r2SCAN meta-GGA predicts that BiCu6O8 in Fm-3m has an average frequency weighted by the Bi partial VDOS of 126 cm^-1, an average frequency weighted by the Cu partial VDOS of 214 cm^-1 and an average frequency weighted by the O partial VDOS of 429 cm^-1.
r²SCAN+rVV10 predicts that monoclinic Tl₂TeI₆ in No. 14 has an average frequency weighted by the Tl partial VDOS of 36 cm^-1, an average frequency weighted by the Te partial VDOS of 118 cm^-1 and an average frequency weighted by the I partial VDOS of 68 cm^-1.
r²SCAN+rVV10 gives monoclinic C₈H₄N₂O₂ in No. 14 an average frequency weighted by the C partial VDOS of 895 cm^-1, an average frequency weighted by the H partial VDOS of 1648 cm^-1, an average frequency weighted by the O partial VDOS of 599 cm^-1 and an average frequency weighted by the N partial VDOS of 704 cm^-1.
r2SCAN meta-GGA predicts that Zr9Mo4Fe in P63/mmc has an average frequency weighted by the Zr partial VDOS of 141 cm^-1, an average frequency weighted by the Mo partial VDOS of 163 cm^-1 and an average frequency weighted by the Fe partial VDOS of 167 cm^-1.
r2SCAN meta-GGA gives trigonal Ac₂O₃ (actinium oxide) in No. 164 an average frequency weighted by the Ac partial VDOS of 106 cm^-1 and an average frequency weighted by the O partial VDOS of 315 cm^-1.
r2SCAN meta-GGA gives Ba(O2)3 in C2/c an average frequency weighted by the Ba partial VDOS of 84 cm^-1 and an average frequency weighted by the O partial VDOS of 347 cm^-1.
r2SCAN meta-GGA gives monoclinic Zr₂In₂MnS₆ in No. 12 an average frequency weighted by the Mn partial VDOS of 119 cm^-1, an average frequency weighted by the In partial VDOS of 46 cm^-1, an average frequency weighted by the Zr partial VDOS of 148 cm^-1 and an average frequency weighted by the S partial VDOS of 219 cm^-1.
r²SCAN+rVV10 predicts that tetragonal V₃Te₂ in No. 139 has an average frequency weighted by the V partial VDOS of 192 cm^-1 and an average frequency weighted by the Te partial VDOS of 112 cm^-1.
r2SCAN meta-GGA predicts that trigonal GaLiCs₂F₆ in No. 164 has an average frequency weighted by the Cs partial VDOS of 60 cm^-1, an average frequency weighted by the Li partial VDOS of 359 cm^-1, an average frequency weighted by the Ga partial VDOS of 255 cm^-1 and an average frequency weighted by the F partial VDOS of 274 cm^-1.
r2SCAN meta-GGA gives tetragonal TiZrBa₂N₄ in No. 99 an average frequency weighted by the Ba partial VDOS of 95 cm^-1, an average frequency weighted by the Zr partial VDOS of 237 cm^-1, an average frequency weighted by the Ti partial VDOS of 320 cm^-1 and an average frequency weighted by the N partial VDOS of 429 cm^-1.
r²SCAN+rVV10 gives orthorhombic ZnBaS₂ in No. 62 an average frequency weighted by the Ba partial VDOS of 87 cm^-1, an average frequency weighted by the Zn partial VDOS of 146 cm^-1 and an average frequency weighted by the S partial VDOS of 214 cm^-1.
r2SCAN meta-GGA gives trigonal PtZnTeO₆ in No. 163 an average frequency weighted by the Zn partial VDOS of 142 cm^-1, an average frequency weighted by the Pt partial VDOS of 207 cm^-1, an average frequency weighted by the Te partial VDOS of 253 cm^-1 and an average frequency weighted by the O partial VDOS of 490 cm^-1.